Computed values

Ru4Cu intermetallic in I4/m | GGA-PBEsol | unit cell volume (Z = 2) 130.7 Å³
1T-zirconium disulfide in P-3m1 | rev-vdW-DF2 | cell volume V (3 atoms) 67.16 Å³
WTi3Si3Ge in Pm | PET-OMat-S (machine-learned potential) | volume of the unit cell (8 atoms) 121.7 Å³
rubidium calcium chloride in P4/mbm | HSE06 hybrid DFT | volume of the conventional unit cell 307.6 Å³ | number of atoms in the cell 10
Ag2BrI in P42cm | HSE06+D3(BJ) (remark: doubtful: it relaxed to a cell whose proportions differ from the given one's by over 8%) | volume of the conventional unit cell 243.9 Å³ | number of atoms in the cell 8
CaSc3 intermetallic in P-6m2 | r2SCAN meta-GGA | unit-cell volume 112.0 Å³ | number of formula units Z 1
silver copper iron oxide Ag2CuFeO4 in P2/m | r2SCAN+U | unit cell volume (Z = 1) 96.64 Å³
H4B2O4 in P21/c | revPBE (remark: it relaxed far from the starting structure) | cell volume (40 atoms) 624.4 Å³ | volume per atom 15.61 Å³
WMoSiGe3 in Cm | HSEsol | cell volume V 170.5 Å³ | number of formula units Z 2 | volume per atom 14.21 Å³
LiCu2TaTe4 in P-42m | r2SCAN meta-GGA | unit-cell volume (8 atoms) 233.6 Å³
cesium thallium tin fluoride CsTlSnF6 in P3m1 | GGA-PBEsol | cell volume 167.2 Å³ | number of atoms in the cell 9
MnNi6Al intermetallic in P4/mmm | r2SCAN meta-GGA | unit cell volume 88.67 Å³ | number of formula units Z 1 | volume per atom 11.08 Å³
cesium hafnium nitride CsHf2N3 in P-3m1 | r2SCAN meta-GGA | unit cell volume (Z = 1) 91.19 Å³
Ga3AlN3As in Pm | GGA-PBEsol | cell volume 108.0 Å³ | number of formula units Z 1
hafnium lead carbide Hf4Pb2C3 in R-3m | r2SCAN meta-GGA | conventional cell volume (hexagonal axes) 1389 Å³ | number of atoms in the cell 81
Cd3S2Se in Cmc21 | PET-OMat-S+D3(BJ) (machine-learned potential) | unit cell volume (Z = 4) 631.9 Å³